crystal; symmetry; functional; result
NaHfTe2; R-3m, no. 166; DFT (r2SCAN); conventional cell volume (hexagonal axes, 12 atoms) 331.3 Å³
Ba4CaO5; R-3m, no. 166; r2SCAN+rVV10; "conventional cell volume (hexagonal axes) 563.4 Å³; number of atoms in the cell 30"